## PbCaF6 (Fm-3m, no. 225)
r²SCAN results
11 component of the elastic stiffness tensor in Voigt notation: 151 GPa
12 component of the elastic stiffness tensor in Voigt notation: 9.6 GPa
44 component of the elastic stiffness tensor in Voigt notation: 7.6 GPa

## Ag5SrGe2 (Immm, no. 71)
r²SCAN results
11 component of the elastic stiffness tensor in Voigt notation: 102 GPa
12 component of the elastic stiffness tensor in Voigt notation: 41.9 GPa
13 component of the elastic stiffness tensor in Voigt notation: 51.4 GPa
22 component of the elastic stiffness tensor in Voigt notation: 140 GPa
23 component of the elastic stiffness tensor in Voigt notation: 51.4 GPa
33 component of the elastic stiffness tensor in Voigt notation: 117 GPa

## Sc4CS (Imma)
r²SCAN results
11 component of the elastic stiffness tensor in Voigt notation: 176 GPa
12 component of the elastic stiffness tensor in Voigt notation: 31.8 GPa
13 component of the elastic stiffness tensor in Voigt notation: 42.6 GPa
22 component of the elastic stiffness tensor in Voigt notation: 115 GPa
23 component of the elastic stiffness tensor in Voigt notation: 62.3 GPa
33 component of the elastic stiffness tensor in Voigt notation: 115 GPa

## Hf2La2O7 (Cmc21, no. 36)
r²SCAN results
11 component of the elastic stiffness tensor in Voigt notation: 341 GPa
12 component of the elastic stiffness tensor in Voigt notation: 72.3 GPa
13 component of the elastic stiffness tensor in Voigt notation: 102 GPa
22 component of the elastic stiffness tensor in Voigt notation: 142 GPa
23 component of the elastic stiffness tensor in Voigt notation: 49.7 GPa
33 component of the elastic stiffness tensor in Voigt notation: 203 GPa

## RuS2O8 (C2/m, no. 12)
r2SCAN+rVV10 results
11 component of the elastic stiffness tensor in Voigt notation: 23.3 GPa
12 component of the elastic stiffness tensor in Voigt notation: 15.3 GPa
13 component of the elastic stiffness tensor in Voigt notation: 11.2 GPa
22 component of the elastic stiffness tensor in Voigt notation: 20.0 GPa
23 component of the elastic stiffness tensor in Voigt notation: 16.7 GPa
33 component of the elastic stiffness tensor in Voigt notation: 164 GPa

## TaTiCa2O6 (P21/m, no. 11)
r2SCAN+U results
46 component of the elastic stiffness tensor in Voigt notation: 2.1 GPa

## MnVAs2 (Pnnm, no. 58)
r²SCAN results
44 component of the elastic stiffness tensor in Voigt notation: 49.4 GPa
55 component of the elastic stiffness tensor in Voigt notation: 94.3 GPa
66 component of the elastic stiffness tensor in Voigt notation: 80.4 GPa

## TmP5 (P21/m, no. 11)
r²SCAN results
46 component of the elastic stiffness tensor in Voigt notation: -5.5 GPa

## C18H16N14O2Zn (P-1, no. 2)
r2SCAN+rVV10 results
45 component of the elastic stiffness tensor in Voigt notation: 8.2 GPa
46 component of the elastic stiffness tensor in Voigt notation: 3.1 GPa
56 component of the elastic stiffness tensor in Voigt notation: -0.2 GPa

## SrRbCl3 (Pnma, no. 62)
r2SCAN+rVV10 results
11 component of the elastic stiffness tensor in Voigt notation: 42.8 GPa
12 component of the elastic stiffness tensor in Voigt notation: 14.3 GPa
13 component of the elastic stiffness tensor in Voigt notation: 21.5 GPa
22 component of the elastic stiffness tensor in Voigt notation: 38.8 GPa
23 component of the elastic stiffness tensor in Voigt notation: 15.3 GPa
33 component of the elastic stiffness tensor in Voigt notation: 25.2 GPa

## Zn3Au4Y (R-3m, no. 166)
r²SCAN results
11 component of the elastic stiffness tensor in Voigt notation: 181 GPa
12 component of the elastic stiffness tensor in Voigt notation: 96.3 GPa
13 component of the elastic stiffness tensor in Voigt notation: 87.4 GPa
33 component of the elastic stiffness tensor in Voigt notation: 116 GPa
44 component of the elastic stiffness tensor in Voigt notation: 25.5 GPa
14 component of the elastic stiffness tensor in Voigt notation: -16.8 GPa

## Ir3Rh2Co2 (C2/m, no. 12)
r²SCAN results
11 component of the elastic stiffness tensor in Voigt notation: 557 GPa
12 component of the elastic stiffness tensor in Voigt notation: 137 GPa
13 component of the elastic stiffness tensor in Voigt notation: 169 GPa
22 component of the elastic stiffness tensor in Voigt notation: 565 GPa
23 component of the elastic stiffness tensor in Voigt notation: 180 GPa
33 component of the elastic stiffness tensor in Voigt notation: 490 GPa

## MgZnSn2As4 (I-4)
r2SCAN+rVV10 and r2SCAN results
16 component of the elastic stiffness tensor in Voigt notation: -0.8 GPa

## C3H16N6O2S3 (C2/c, no. 15)
r2SCAN+rVV10 results
44 component of the elastic stiffness tensor in Voigt notation: 5.6 GPa
55 component of the elastic stiffness tensor in Voigt notation: 9.5 GPa
66 component of the elastic stiffness tensor in Voigt notation: 11.6 GPa
15 component of the elastic stiffness tensor in Voigt notation: 9.5 GPa
25 component of the elastic stiffness tensor in Voigt notation: -0.1 GPa
35 component of the elastic stiffness tensor in Voigt notation: -0.2 GPa

## Ru7TiO16 (Immm, no. 71)
r²SCAN results
44 component of the elastic stiffness tensor in Voigt notation: 120 GPa
55 component of the elastic stiffness tensor in Voigt notation: 123 GPa
66 component of the elastic stiffness tensor in Voigt notation: 36.2 GPa

## MoW3Se2S6 (P-6m2, no. 187)
r2SCAN+rVV10 and r2SCAN results
11 component of the elastic stiffness tensor in Voigt notation: 238 GPa
12 component of the elastic stiffness tensor in Voigt notation: 55.0 GPa
13 component of the elastic stiffness tensor in Voigt notation: 10.3 GPa
33 component of the elastic stiffness tensor in Voigt notation: 48.9 GPa
44 component of the elastic stiffness tensor in Voigt notation: 15.9 GPa

## C8H8CdN4S2 (C2/c, no. 15)
r2SCAN+rVV10 results
44 component of the elastic stiffness tensor in Voigt notation: 6.1 GPa
55 component of the elastic stiffness tensor in Voigt notation: 9.5 GPa
66 component of the elastic stiffness tensor in Voigt notation: 5.0 GPa
15 component of the elastic stiffness tensor in Voigt notation: 3.0 GPa
25 component of the elastic stiffness tensor in Voigt notation: 6.0 GPa
35 component of the elastic stiffness tensor in Voigt notation: 7.1 GPa

## MnB2S4O16 (P21/c, no. 14)
r2SCAN+U results
44 component of the elastic stiffness tensor in Voigt notation: 22.8 GPa
55 component of the elastic stiffness tensor in Voigt notation: 46.5 GPa
66 component of the elastic stiffness tensor in Voigt notation: 25.6 GPa
15 component of the elastic stiffness tensor in Voigt notation: 35.3 GPa
25 component of the elastic stiffness tensor in Voigt notation: 19.6 GPa
35 component of the elastic stiffness tensor in Voigt notation: 16.8 GPa

## V2ZnSrO7 (P21/c, no. 14)
r²SCAN results
44 component of the elastic stiffness tensor in Voigt notation: 36.5 GPa
55 component of the elastic stiffness tensor in Voigt notation: 37.5 GPa
66 component of the elastic stiffness tensor in Voigt notation: 35.1 GPa
15 component of the elastic stiffness tensor in Voigt notation: 6.1 GPa
25 component of the elastic stiffness tensor in Voigt notation: -2.5 GPa
35 component of the elastic stiffness tensor in Voigt notation: -14.5 GPa

## MgCa3Si2O8 (P21/c, no. 14)
r²SCAN results
11 component of the elastic stiffness tensor in Voigt notation: 138 GPa
12 component of the elastic stiffness tensor in Voigt notation: 109 GPa
13 component of the elastic stiffness tensor in Voigt notation: 47.3 GPa
22 component of the elastic stiffness tensor in Voigt notation: 205 GPa
23 component of the elastic stiffness tensor in Voigt notation: 62.4 GPa
33 component of the elastic stiffness tensor in Voigt notation: 244 GPa

## Sr5SeS4 (C2/m, no. 12)
r2SCAN+rVV10 results
46 component of the elastic stiffness tensor in Voigt notation: -10.1 GPa

## GaPdNi3La (P2/m, no. 10)
r²SCAN results
11 component of the elastic stiffness tensor in Voigt notation: 206 GPa
12 component of the elastic stiffness tensor in Voigt notation: 101 GPa
13 component of the elastic stiffness tensor in Voigt notation: 102 GPa
22 component of the elastic stiffness tensor in Voigt notation: 247 GPa
23 component of the elastic stiffness tensor in Voigt notation: 86.8 GPa
33 component of the elastic stiffness tensor in Voigt notation: 194 GPa

## BiAgCa2Se4 (P2/m, no. 10)
r2SCAN+rVV10 results
46 component of the elastic stiffness tensor in Voigt notation: 8.4 GPa

## WGdB4 (Pbam, no. 55)
r²SCAN results
44 component of the elastic stiffness tensor in Voigt notation: 217 GPa
55 component of the elastic stiffness tensor in Voigt notation: 214 GPa
66 component of the elastic stiffness tensor in Voigt notation: 214 GPa

## PdTe2 (Cmc21, no. 36)
r2SCAN+rVV10 results
11 component of the elastic stiffness tensor in Voigt notation: 100 GPa
12 component of the elastic stiffness tensor in Voigt notation: 49.4 GPa
13 component of the elastic stiffness tensor in Voigt notation: 29.2 GPa
22 component of the elastic stiffness tensor in Voigt notation: 101 GPa
23 component of the elastic stiffness tensor in Voigt notation: 29.2 GPa
33 component of the elastic stiffness tensor in Voigt notation: 55.0 GPa

## LiGaSiO4 (Pna21)
r²SCAN results
11 component of the elastic stiffness tensor in Voigt notation: 120 GPa
12 component of the elastic stiffness tensor in Voigt notation: 52.8 GPa
13 component of the elastic stiffness tensor in Voigt notation: 31.5 GPa
22 component of the elastic stiffness tensor in Voigt notation: 91.3 GPa
23 component of the elastic stiffness tensor in Voigt notation: 28.8 GPa
33 component of the elastic stiffness tensor in Voigt notation: 124 GPa

## Ga2IrRh (Fm-3m, no. 225)
r²SCAN results
11 component of the elastic stiffness tensor in Voigt notation: 291 GPa
12 component of the elastic stiffness tensor in Voigt notation: 196 GPa
44 component of the elastic stiffness tensor in Voigt notation: 78.8 GPa

## Sr3Co2TaO9 (C2)
r2SCAN+U and HSE06 results
44 component of the elastic stiffness tensor in Voigt notation: 58.3 GPa
55 component of the elastic stiffness tensor in Voigt notation: 81.8 GPa
66 component of the elastic stiffness tensor in Voigt notation: 60.6 GPa
15 component of the elastic stiffness tensor in Voigt notation: 14.5 GPa
25 component of the elastic stiffness tensor in Voigt notation: 9.1 GPa
35 component of the elastic stiffness tensor in Voigt notation: 5.7 GPa

## Al2Ni4Y2Ca (C2/m, no. 12)
r²SCAN results
44 component of the elastic stiffness tensor in Voigt notation: 56.2 GPa
55 component of the elastic stiffness tensor in Voigt notation: 33.2 GPa
66 component of the elastic stiffness tensor in Voigt notation: 26.7 GPa
15 component of the elastic stiffness tensor in Voigt notation: -8.7 GPa
25 component of the elastic stiffness tensor in Voigt notation: 5.9 GPa
35 component of the elastic stiffness tensor in Voigt notation: 12.6 GPa

## RhMg2Sr (Cmcm, no. 63)
r²SCAN results
44 component of the elastic stiffness tensor in Voigt notation: 20.0 GPa
55 component of the elastic stiffness tensor in Voigt notation: 36.7 GPa
66 component of the elastic stiffness tensor in Voigt notation: 25.3 GPa

## FeMg14CaO16 (Pmmm, no. 47)
r2SCAN+U results
44 component of the elastic stiffness tensor in Voigt notation: 141 GPa
55 component of the elastic stiffness tensor in Voigt notation: 131 GPa
66 component of the elastic stiffness tensor in Voigt notation: 137 GPa

## Sn2Rh2Hf (Pmmn, no. 59)
r²SCAN results
11 component of the elastic stiffness tensor in Voigt notation: 218 GPa
12 component of the elastic stiffness tensor in Voigt notation: 103 GPa
13 component of the elastic stiffness tensor in Voigt notation: 111 GPa
22 component of the elastic stiffness tensor in Voigt notation: 225 GPa
23 component of the elastic stiffness tensor in Voigt notation: 94.0 GPa
33 component of the elastic stiffness tensor in Voigt notation: 216 GPa